Calculated properties

Sc2Ir3Si4 (Cmce)
functional: r2SCAN meta-GGA
bare Drude plasma energy: 3.36 eV
lowest bare plasma energy over all polarisations: 2.98 eV
lowest plasmon frequency: 20.18 eV
solar absorptance at zero transmittance: 47 %
luminous transmittance of a 10 nm thick film: 30 %
width of the hyperbolic region: 0.00 eV

MoRh$_{16}$Pt$_7$ (Cm, #8)
functional: r2SCAN meta-GGA
rigidity modulus: 139 GPa
Young's modulus E: 358 GPa

RbK2ZnH5 (I4/mcm)
functional: r2SCAN meta-GGA
K quadrupolar coupling magnitude: 2.23 MHz
highest-frequency K NQR line: 1.12 MHz
V$_{zz}$(Zn): -1.12 ×10²¹ V/m²
quadrupole asymmetry parameter for zinc: 0.00
Zn quadrupolar coupling magnitude: 3.30 MHz
highest-frequency Zn NQR line: 0.991 MHz

Pt$_4$CuAl$_3$ (I4/mmm, #139)
functional: r2SCAN meta-GGA
ω$_p$: 5.34 eV
rms Fermi velocity ⟨v_F²⟩^(1/2): 8.97 ×10⁵ m/s
interconnect figure of merit ρλ: 16.7 ×10⁻¹⁶ Ω m²
lowest plasma frequency ω$_p$: 4.87 eV
largest intraband plasma frequency: 6.17 eV
resistivity scaling figure of merit ρλ for the best axis: 12.3 ×10⁻¹⁶ Ω m²